{"formula": "P4/mbm Nb3B2(110) on P42/ncm AuBr(001)", "xc": "r²SCAN+rVV10", "remark": "this method failed a lab check: work of separation", "work of separation [J/m²]": 2.56}
{"formula": "film of cubic AlAs(110) on monoclinic Nb₂O₅(100)", "xc": "r²SCAN+rVV10", "work of separation [J/m²]": 0.710, "shortest distance across [Å]": 1.79, "interface dipole [eV]": -0.236}
{"formula": "F-43m SiC(111)B on P63/mmc MoS2(0001)", "xc": "r²SCAN+rVV10", "work of separation [J/m²]": 0.65, "shortest distance across [Å]": 2.28, "interface dipole [eV]": 0.43}
{"formula": "P63/mmc Zr(10-11) on P42/mnm TiO2(110)", "xc": "r²SCAN+rVV10", "remark": "this method failed a lab check: work of separation", "work of separation [J/m²]": 3.57}
{"formula": "Pn-3m Cu2O(110) on R-3m CuGaO2(01-12)", "xc": "r²SCAN+rVV10", "work of separation [J/m²]": 1.03, "shortest distance across [Å]": 1.87, "interface dipole [eV]": 0.0162}
{"formula": "R-3m CaCN2(01-12) on Pn-3m Cu2O(110)", "xc": "r²SCAN+rVV10", "work of separation [J/m²]": 1.09, "shortest distance across [Å]": 1.88, "interface dipole [eV]": -0.83}
{"formula": "film of tetragonal TiAl₃(001) on cubic ScF₃(100)", "xc": "r²SCAN+rVV10", "remark": "this method failed a lab check: work of separation", "work of separation [J/m²]": 0.691}
{"formula": "P63/mmc Mg(0001) on I41/amd Mo2N(100), fit 3", "xc": "r²SCAN+rVV10", "work of separation [J/m²]": 2.44, "shortest distance across [Å]": 2.19, "contact potential [eV]": -0.195}
{"formula": "bilayer of BaSnF₄", "xc": "r²SCAN+rVV10", "work of separation [J/m²]": 0.320, "shear stiffness [GPa/nm]": 19.7, "gap between the layers' outermost nuclei [Å]": 2.60}
{"formula": "film of cubic TiRu(100) on tetragonal FePt(001)", "xc": "r²SCAN+rVV10", "work of separation [J/m²]": 4.97, "shortest distance across [Å]": 2.52}
{"formula": "P-6m2 MoC(11-20) on P42/mnm TaO2(100)", "xc": "r²SCAN+rVV10", "work of separation [J/m²]": 5.06, "shortest distance across [Å]": 2.14, "contact potential [eV]": -0.0526}
{"formula": "film of rhombohedral Sb₂Te₃(0001) on fluorite CaF₂(111)", "xc": "r²SCAN+rVV10", "work of separation [J/m²]": 0.210, "shortest distance across [Å]": 3.26, "interface dipole [eV]": 0.0868}
{"formula": "Pm-3m HoMg(110) on I-4 Ni3P(110)", "xc": "r²SCAN+rVV10", "work of separation [J/m²]": 3.07, "shortest distance across [Å]": 2.50, "contact potential [eV]": -1.14}
{"formula": "film of trigonal PtSe₂(0001) on cubic Sr₃SnO(111)", "xc": "r²SCAN+rVV10", "work of separation [J/m²]": 1.40, "shortest distance across [Å]": 3.12, "contact potential [eV]": 1.97}
{"formula": "film of cubic InP(100) on hexagonal YCuO₂(11-20)", "xc": "r²SCAN+rVV10", "work of separation [J/m²]": 1.13, "shortest distance across [Å]": 2.17, "interface dipole [eV]": 1.44}
{"formula": "film of cubic V₃Sn(111) on hexagonal Ba₄Ta₂O₉(0001)", "xc": "r²SCAN+rVV10", "remark": "this method failed a lab check: work of separation", "work of separation [J/m²]": 1.26}
{"formula": "film of hexagonal LaZn₅(10-10) on tetragonal AlInP₂(112) [zincblende (110)]", "xc": "r²SCAN+rVV10", "remark": "this method failed a lab check: work of separation", "work of separation [J/m²]": 2.04}
{"formula": "film of cubic NaBr(100) on tetragonal AlInAs₂(001) [zincblende (100)]", "xc": "r²SCAN+rVV10", "work of separation [J/m²]": 0.48, "shortest distance across [Å]": 3.05, "interface dipole [eV]": -1.01}
{"formula": "P42/mnm CoGa3(111) on P63/mmc Sr(0001)", "xc": "r²SCAN+rVV10", "work of separation [J/m²]": 1.80, "shortest distance across [Å]": 3.07, "contact potential [eV]": 1.80}
{"formula": "film of rhombohedral Sb₂Te₃(0001) on rhombohedral MoS₂(0001)", "xc": "r²SCAN+rVV10", "work of separation [J/m²]": 0.282, "shortest distance across [Å]": 3.55, "interface dipole [eV]": -0.178}
{"formula": "Ama2 Sr2SnS4(010) on P21/c La2SiO5(10-1)", "xc": "r²SCAN+rVV10", "work of separation [J/m²]": 0.970, "shortest distance across [Å]": 2.42, "interface dipole [eV]": -0.223}
{"formula": "Pbca ZnSb(100) on P42/nmc HfO2(001)", "xc": "r²SCAN+rVV10", "work of separation [J/m²]": 0.436, "shortest distance across [Å]": 2.05, "interface dipole [eV]": -0.184}
{"formula": "I-42d AgAlTe2(110) on F-43m SiC(110)", "xc": "r²SCAN+rVV10", "work of separation [J/m²]": 1.27, "shortest distance across [Å]": 1.99, "interface dipole [eV]": -0.37}
{"formula": "film of chalcopyrite AgInTe₂(110) on c-BN(110)", "xc": "r²SCAN+rVV10", "work of separation [J/m²]": 0.260, "shortest distance across [Å]": 3.09, "interface dipole [eV]": -0.265}
{"formula": "film of orthorhombic VB(010) on hexagonal Mg(10-11), fit 3", "xc": "r²SCAN+rVV10", "work of separation [J/m²]": 3.18, "shortest distance across [Å]": 2.47, "contact potential [eV]": -0.0888}
{"formula": "film of zircon-type TbAsO₄(100) on trigonal CaIr₂P₂(10-10)", "xc": "r²SCAN+rVV10", "work of separation [J/m²]": 1.12, "shortest distance across [Å]": 2.34, "interface dipole [eV]": 0.41}
{"formula": "film of hexagonal WC(10-10) on hexagonal BeO(11-20)", "xc": "r²SCAN+rVV10", "remark": "this method failed a lab check: work of separation", "work of separation [J/m²]": 0.38}
{"formula": "Pbam PbZrO3(001) on Fd-3m Ge(110)", "xc": "r²SCAN+rVV10", "work of separation [J/m²]": 0.92, "shortest distance across [Å]": 1.88, "interface dipole [eV]": -1.43}
{"formula": "film of cubic RuAl(110) on hcp Er(0001), fit 2", "xc": "r²SCAN+rVV10", "work of separation [J/m²]": 3.96, "shortest distance across [Å]": 2.69, "contact potential [eV]": 1.46}
{"formula": "film of hexagonal MoS₂(0001) on tetragonal SrTiN₂(001)", "xc": "r²SCAN+rVV10", "work of separation [J/m²]": 0.59, "shortest distance across [Å]": 3.22, "interface dipole [eV]": 1.85}
{"formula": "film of C15 HfMo₂(100) on orthorhombic AlInN₂(010) [wurtzite (10-10)]", "xc": "r²SCAN+rVV10", "remark": "this method failed a lab check: work of separation", "work of separation [J/m²]": 3.78}
{"formula": "film of cubic GeTe(100) on orthorhombic SrCaSi(001), fit 2", "xc": "r²SCAN+rVV10", "work of separation [J/m²]": 1.22, "shortest distance across [Å]": 2.44, "interface dipole [eV]": 1.63}